DFT results

- Ag4Bi (C2/m, No. 12): HSE06 Debye temperature from elastic wave velocities 147.7 K
- Ba2Ta2O7 (C2/m): PBEsol Debye temperature from elastic wave velocities 223.0 K
- V3Ga3Al2 (Pmmm, No. 47): HSE06 Debye temperature from elastic wave velocities 461.4 K
- KCdSbBrF5 (P1, No. 1): PBEsol Debye temperature from elastic wave velocities 131.6 K
- Li2TlAlSe2S2 (C2, No. 5): PBEsol Debye temperature from elastic wave velocities 230.8 K
- K2AuH5 (I4mm, No. 107): PBEsol Debye temperature from elastic wave velocities 198.4 K
- ZrMo3C2N2 (C2/m, No. 12): PBEsol Debye temperature from elastic wave velocities 719.8 K
- Nb3Hf2Ta3C8 (P2/m, No. 10): r2SCAN Debye temperature from elastic wave velocities 641.9 K